Compound & Space group & System & Functional & Remark & Result \\
\hline
Ni₅In & Cmmm & - & r2SCAN meta-GGA & metallic, and in good metals electrons carry most of the heat & B/G ratio 2.36; P-wave velocity VP 5.48 km/s; transverse sound velocity 2.85 km/s; average sound velocity 3.19 km/s; Debye temp. 415 K; κ_min 1.2 W/m·K \\
YRh₃O₆ & Cmmm & (001) surface, terminated by YRhO₄ over Rh₂O₂ & r2SCAN meta-GGA & - & work function 3.75 eV \\
Cs4KLiFe2F12 & R-3m & - & r2SCAN+U & - & pressure coefficient of the band gap dE_g/dP -7.6 meV/GPa; theoretical bandgap volume deformation potential αV 0.27 eV; theoretical aV (lowest direct gap) 0.27 eV; d ln M/d ln V 0.00; bulk modulus 34.8 GPa \\
LaWBO₆ & P2₁ & free holes & HSE06+SOC & - & 300 K Seebeck coefficient when doped to 1e+18 carriers per cubic centimeter 728 μV K⁻¹; 300 K Seebeck coefficient when doped to 1e+19 carriers per cubic centimeter 530 μV K⁻¹; 300 K Seebeck coefficient when doped to 1e+20 carriers per cubic centimeter 335 μV K⁻¹; 300 K Seebeck coefficient when doped to 1e+21 carriers per cubic centimeter 159 μV K⁻¹ \\
Sr₂MgIr₃Sb₄ & P4̄m2 & - & r2SCAN meta-GGA & - & C_abs/V of a small sphere in water (400–700 nm) 23 μm²/μm³; C_abs/V of a small sphere in water (700–1350 nm) 9.0 μm²/μm³ \\
InRhPuO6 & P-31c & - & r2SCAN+U & - & Vzz(In) -1.10 ×10²¹ V/m²; asymmetry parameter of the electric field gradient at In 0.00; In quadrupolar coupling constant CQ (absolute value) 20.5 MHz; highest zero-field quadrupole resonance frequency of the In nuclei 3.41 MHz; Vzz(Rh) -5.00 ×10²¹ V/m²; asymmetry parameter of the electric field gradient at Rh 0.00 \\
K₂ZrGe₂O₇ & C2/c & Dy incorporated on the K sublattice, at the allowed chemical potentials that minimize its formation energy & r2SCAN with HSE06 band edges & further charges may be stable & formation energy for EF in the middle of the band gap 1.14 eV \\
As₂STeSe & P2/m & - & rVV10 & - & elastic-constant Debye temperature TD 241.1 K \\